Computed values

C16H15CdClN2O2S in P-1, #2 | r2SCAN+rVV10 shifted to the HSE06 gap | zero-frequency electronic refractive index 1.89 | ε∞ 3.56 | RI at 589 nm 2.03 | long-wavelength birefringence 0.580 | optical birefringence at 589 nm 0.790 | direct optical absorption onset E_onset at 1 μm⁻¹ 2.69 eV
Cu2GaAlSe4 in I-4 | r2SCAN shifted to the HSE06 gap | zero-frequency electronic refractive index 2.68 | ε∞ 7.18 | RI at 589 nm 3.01 | long-wavelength birefringence 0.010 | optical birefringence at 589 nm 0.045 | direct optical absorption onset E_onset at 1 μm⁻¹ 1.89 eV; vs measured: CuAl0.5Ga0.5Se2 (alloy, I-42d): electronic permittivity 6.48 (single crystal, in the basal plane, from reflectivity at 3000-4000 cm-1, infrared reflectivity)